Calculated properties

PrNaTe2 (Fd-3m, cubic), for T = 300 K | r2SCAN+rVV10 | median heat-carrier MFP 31 nm | v_median of heat-carrying phonons 1.6 km/s | median lifetime of the phonons responsible for heat conduction 18 ps